Computed values

Calculations on monoclinic Y₂GeO₅(101̄) grown on rock-salt MgO(100) with r2SCAN+rVV10 yield a W_sep of 0.93 J/m^2, a shortest distance across the interface of 2.07 Å and an interface dipole potential step ΔV of 0.56 eV. With Boltzmann equation in r2SCAN+rVV10, we obtain for GaInAg₂Te₄ (space group I4̄, tetragonal) a r2SCAN BTE coherent share of κ_lat at 300 K of 5.61 %, a κL anisotropy (max/min) at 300 K from the r²SCAN phonon BTE of 1.02, a r2SCAN BTE phonon thermal conductivity κph in the direction of poorest heat conduction at 300 K of 1.45 W/mK, a r2SCAN Boltzmann-equation mean phonon linewidth relative to frequency at 300 K of 4.25 % and a mean κ_lat at T = 300 K obtained by solving the phonon Boltzmann equation with r2SCAN force constants of 1.46 W/mK. Calculations on the F_O defect in TiBa₂O₄ (space group P2₁/c, monoclinic) (4e site at (0.28, 0.01, 0.57), most favorable growth conditions for the defect) with r2SCAN with HSE06 band edges (remark: further charges may be stable) yield an E_form at the VBM (q = +1) of -3.25 eV, an E_form at the VBM (q = 0) of 1.31 eV and an E_form at the VBM (q = -1) of 6.43 eV. Calculations on the Al_Mg defect in MgAg₂GeO₄ (space group I4̄, tetragonal) with DD-RSH-CAM (remark: further charges may be stable) yield a donor level (+1/0) above Ev of 3.36 eV and a donor level (+1/0) below Ec of 0.05 eV. Calculations on Li3Mo(PO4)2 (space group C2/m) with r2SCAN+U yield a me*[100] of 5.4 m₀, an electron effective mass along b of 6.4 m₀ and a c-axis electron effective mass of 20 m₀. Calculations on SnSrO₃ (space group P4/mbm, tetragonal) with r²SCAN yield an E_form of -2.50 eV per atom. With r²SCAN, we obtain for Ga₄Ir₅Ti (space group P4/mmm, tetragonal) a density of states at the Fermi level of 0.44 per eV per atom. Calculations on the Li_Cd defect in Cd₈Te₇Se (space group F4̄3m, cubic) (16e site (0.62, 0.62, 0.62)) with r2SCAN+rVV10 with HSE06 band edges yield an acceptor level (0/-1) above Ev of 0.08 eV and an acceptor level (0/-1) below Ec of 1.32 eV. With r²SCAN, we obtain for TiNiRhCu (space group Pmmm) an absorption cross section per unit volume of a small sphere in water from 400 to 700 nm of 7.5 μm²/μm³ and an absorption cross section per unit volume of a small sphere in water from 700 to 1350 nm of 1.7 μm²/μm³. Calculations on SnCoTeO₆ (space group P3̄1c, trigonal) with r2SCAN+U yield an asymptotic Curie temperature of -24 K. Calculations on Sr3AlP3 (space group Pnma) (at 300 K) with r2SCAN+rVV10 yield a median speed of heat-carrying phonons along the highest-κ direction of 1.6 km/s and a median lifetime of phonons carrying heat along the best-conducting direction of 7.5 ps. With rVV10, we obtain for YLaH₂I₄ (space group C2/m, monoclinic) an average nearest-neighbor distance at the 3-coordinate Y site of 2.319 Å. Calculations on an Ag(111) contact to MoSSe monolayer (Se side down) with r2SCAN+rVV10 with HSE06 band edges (remark: this method failed a lab check: a barrier's change between two contacts, against spectra) yield a Schottky barrier to the conduction band of 0.604 eV and a Schottky barrier to the valence band of 1.344 eV. Calculations on MnCo2Ni5 (space group Fmm2) with r²SCAN yield a d ln μ/d ln V of the magnetic moment μ of 0.51 and a bulk modulus of elasticity of 198 GPa. With r2SCAN+rVV10, we obtain for ReRb₂OCl₅ (space group I4mm, tetragonal) a Rb-site Vzz of 2.44 ×10²¹ V/m², an EFG asymmetry parameter η at the Rb site of 0.22, a magnitude of the Rb quadrupole coupling constant of 7.87 MHz, a highest pure quadrupole resonance frequency of rubidium of 3.96 MHz, a Re-site Vzz of 23.0 ×10²¹ V/m² and an EFG asymmetry parameter η at the Re site of 0.00. Calculations on PbSr₂S₄ (space group P2₁/m, monoclinic) (using the Sr₂GeS₄ cell parameters) with r²SCAN (remark: doubtful) yield a mean electronic dielectric constant ε∞ of 5.766 and a mean long-wavelength refractive index of 2.401. With r²SCAN, we obtain for crystalline Nb3ZrC4 on amorphous ZrO2 with 7 O/nm² between them (remark: a learned potential made the glass; this method failed its lab check) a Φm,eff of 3.929 eV. With BLYP, we obtain for the (100) surface of TiIr2Ga (space group I4/mmm) (8.1 Å film) (remark: doubtful) a DOS near EF (about ±0.2 eV) of 0.657 states/eV per atom. Calculations on Cr₄GaAgSe₈ (space group F4̄3m, cubic) with r²SCAN yield a CBM effective mass of 0.13 m₀. Calculations on holes in Ru2ZrSi (space group Fm-3m) with r2SCAN + SOC (remark: The undoped crystal's own electrons and holes change the coefficient by 10 μV/K or more up to 10¹⁹ per cm³ at 600 K and up to 10¹⁹ at 900 K, and the second set's often at heavier doping and lower temperature too. Those values hang on the gap, and on giving electrons and holes the same relaxation time. HSE06 gives these bands a gap of 0.89 eV) yield a 300 K Seebeck coefficient when doped to 1e+18 carriers per cubic centimeter of 338 μV/K, a 300 K Seebeck coefficient when doped to 1e+19 carriers per cubic centimeter of 162 μV/K and a 300 K Seebeck coefficient when doped to 1e+20 carriers per cubic centimeter of 60 μV/K. Calculations on ScCsCl₃ (space group P6₃/mmc, hexagonal) with r2SCAN+rVV10 yield a 5p orbital population per Cs atom (occupied states) of 6.0, a mean energy of the filled cesium 5p states measured from the Fermi level of -11.11 eV, a 3d orbital population per Sc atom (occupied states) of 1.7, a mean energy of the filled scandium 3d states measured from the Fermi level of -3.71 eV, a 3p orbital population per Cl atom (occupied states) of 5.6 and a mean energy of the filled chlorine 3p states measured from the Fermi level of -6.61 eV. Calculations on MnVF4 (space group Cmmm) with r2SCAN+U yield an elastic constant C44 of 28.1 GPa, an elastic constant C55 of 29.1 GPa and an elastic constant C66 of 8.5 GPa. Calculations on Pt₄La₄SbAs₃ (space group Imm2, orthorhombic) with LDA (remark: doubtful: it includes the strain energy of another functional's geometry) yield an E_form of -1.25 eV per atom. Calculations on C₆H₆BClO₂ (space group P2₁/c, monoclinic) with r2SCAN + SOC yield a valence-band spin splitting Δv of 0.00 meV, a spin-splitting parameter α of the valence band of 0.00 eV Å, a conduction-electron spin splitting of 0.00 meV and a spin-splitting coefficient αCB of 0.00 eV Å. With full matrix elements in PBEsol, on HSE06's bands, we obtain for 1T-PtS₂ an electron mobility μe (full matrix elements) of 390 cm²/(V s). With r2SCAN+rVV10, we obtain for ZrYGe₂ (space group Pbcm, orthorhombic) a calculated E_gap of 0.00 eV. With r²SCAN, we obtain for ZnLaAsN (space group R3m, rhombohedral) a 5d orbital population per La atom (occupied states) of 1.8, a mean energy of the filled lanthanum 5d states measured from the Fermi level of -2.54 eV, a 4f orbital population per La atom (occupied states) of 0.2, a mean energy of the filled lanthanum 4f states measured from the Fermi level of -1.17 eV, a 3d orbital population per Zn atom (occupied states) of 9.9 and a mean energy of the filled zinc 3d states measured from the Fermi level of -6.51 eV. With r²SCAN, we obtain for SnPd₆Sr₂P (space group R3̄m, rhombohedral) a plasma frequency of 3.04 eV, a √⟨v_F²⟩ of 3.99 ×10⁵ m/s, a λ × ρ0 of 23.6 ×10⁻¹⁶ Ω m², a minimum unscreened plasma frequency of 2.46 eV, a maximum plasma frequency of 3.29 eV and a ρλ product along the best axis of 20.8 ×10⁻¹⁶ Ω m². Calculations on Rh₂MoW (space group I4/mmm, tetragonal) with r²SCAN yield an elastic constant C11 of 428 GPa, an elastic constant C12 of 281 GPa, an elastic constant C13 of 202 GPa, an elastic constant C33 of 509 GPa, an elastic constant C44 of 197 GPa and an elastic constant C66 of 257 GPa. With r²SCAN, we obtain for CoTi₂Zr (space group Pnma, orthorhombic) a 4d orbital population per Zr atom (occupied states) of 3.2, a mean energy of the filled zirconium 4d states measured from the Fermi level of -1.64 eV, a 3d orbital population per Ti atom (occupied states) of 2.9, a mean energy of the filled titanium 3d states measured from the Fermi level of -1.58 eV, a 3d orbital population per Co atom (occupied states) of 7.9 and a mean energy of the filled cobalt 3d states measured from the Fermi level of -2.03 eV. With r²SCAN, we obtain for Si on N's site in amorphous Si3N4 (mean over sites, Fermi level at the valence band's top, against Si and N2 molecules) (remark: the same calculation in HSE06 failed its lab check in oxides; a learned potential made the glass; a lower structure may be missing) a formation energy in charge state +2 of 4.29 eV, a formation energy in charge state +1 of 4.30 eV, a formation energy in charge state 0 of 5.97 eV and a formation energy in charge state -1 of 7.44 eV. Calculations on electrons in C6H12MgO14P2 (space group P-1) with r2SCAN + SOC yield a 900 K Seebeck coefficient when doped to 1e+18 carriers per cubic centimeter of -742 μV/K, a 900 K Seebeck coefficient when doped to 1e+19 carriers per cubic centimeter of -543 μV/K, a 900 K Seebeck coefficient when doped to 1e+20 carriers per cubic centimeter of -344 μV/K and a 900 K Seebeck coefficient when doped to 1e+21 carriers per cubic centimeter of -138 μV/K.